DFT results

Calculations on a substitutional antimony impurity at the silicon site (Sb_Si) in MnCu2SiSe4 (space group I-42m, No. 121) (1 in 4) with r²SCAN+rVV10 yield a substitution energy E_sub of 1.6 eV. With PBEsol, we obtain for InCdRbBr6 (space group P312, No. 149) a heat of formation of -1.2 eV atom⁻¹. Calculations on a (11-20)-oriented magnesium carbodiimide surface (space group P6_3/mmc, No. 194) (8.1 Å film) with SCAN+rVV10 yield a surface electron affinity of 1.8 eV. With r2SCAN, we obtain for a neutral vacant nitrogen site (Va_N) in ThHgN (space group P2_1/m, No. 11) (N-rich) a defect formation enthalpy ΔHf of 3.4 eV. With r2SCAN, we obtain for a (010)-oriented Mn3B surface (space group Cmcm, No. 63) (Mn termination above 2 Mn) a vacuum work function of 4.5 eV. Calculations on AuNaF2 (space group P2_1/m, No. 11) with PBEsol yield an atomic volume of 14 A^3/atom. With r2SCAN, we obtain for a (010)-oriented AgPtY surface (space group Cmcm, No. 63) (4.8 Å film) a mean NN distance of 2.695 Å, a vertical distance between the film's topmost and bottommost nuclei of 2.984 Å and a closest atom–atom distance of 2.640 Å. Calculations on 6H-zinc(II) sulfide (space group P6_3mc, No. 186) (at 600 K) with r2SCAN yield a median mean free path of heat carriers of 120 nm, a thermal-conductivity-weighted median phonon group velocity of 2.7 km s⁻¹ and a median lifetime of heat-carrying phonons of 43 ps. Calculations on trigonal GST147 with r²SCAN + spin-orbit coupling (remark: The undoped crystal's own electrons and holes change the coefficient by 10 μV/K or more up to 10¹⁸ per cm³ at 300 K, up to 10¹⁹ at 600 K and up to 10²⁰ at 900 K, and the second set's often at heavier doping and lower temperature too. Those values hang on the gap, and on giving electrons and holes the same relaxation time. r2SCAN usually makes a gap too narrow. HSE06 gives these bands a gap of 0.10 eV) yield an intrinsic a-axis conductivity per unit relaxation time (σa/τ) at T = 600 K of 2.1 ×10¹⁸ per Ω m s and an intrinsic a-axis conductivity per unit relaxation time (σa/τ) at T = 900 K of 4.8 ×10¹⁸ per Ω m s. With r²SCAN+rVV10, we obtain for Eu2KCsSb2 (space group P4mm, No. 99) a saturation magnetisation μ_0M_s of 0.63 T. Calculations on InSbSe (space group Pm, No. 6) with HSE06 yield a theoretical Eg^dir of 1.67 eV and a theoretical E_gap with SO coupling of 1.31 eV. With r²SCAN shifted to the HSE06 gap, we obtain for gurimite (barium orthovanadate) a n∞ of 1.96, a high-frequency dielectric constant of 3.83, a real refractive index (589 nm) of 2.00, a long-wavelength refractive-index anisotropy of 0.023, a birefringence (λ = 589 nm) of 0.024 and an Abbe value of 34.